DFT results

BaMg2AgZn in I4mm
functional: r²SCAN
perceptual lightness L*: 86
a*: -2
yellowness (b*): -4
C*: 5

6H-perovskite Ba3NiRu2O9
functional: r²SCAN+U
K_0: 122 GPa

AlSb(111)B/Sb2Te3(0001) junction
functional: r²SCAN+rVV10
work of interfacial separation: 0.422 J/m²
minimum distance across the interface d_min: 2.68 Å

BaSn3 in P63/mmc
functional: r²SCAN
Ba RMS displacement per axis at 0 K: 0.044 Å
Sn RMS displacement per axis at 0 K: 0.044 Å